Calculated properties

compound & space group & functional & result \\
\hline
monoclinic barium lanthanum niobium oxide Ba2LaNbO6 & C2/m, no. 12 & DFT (r2SCAN) & relative change in cell parameter a (%) for a relative volume change of 1% 0.34; percentage b-axis strain at 1% volumetric strain 0.38; Δc/c (%) per 1% ΔV/V 0.25 \\
CoNb4S8 & P63/mmc & DFT (r2SCAN) & relative change in cell parameter a (%) for a relative volume change of 1% 0.22; Δc/c (%) per 1% ΔV/V 0.56 \\
monoclinic Sn2OF2 & C2/m, no. 12 & r2SCAN+rVV10 & relative change in cell parameter a (%) for a relative volume change of 1% 0.26; percentage b-axis strain at 1% volumetric strain 0.53; Δc/c (%) per 1% ΔV/V 0.18 \\
orthorhombic SbAsS3 & Pnma, no. 62 & r2SCAN+rVV10 & relative change in cell parameter a (%) for a relative volume change of 1% 0.26; percentage b-axis strain at 1% volumetric strain 0.07; Δc/c (%) per 1% ΔV/V 0.67 \\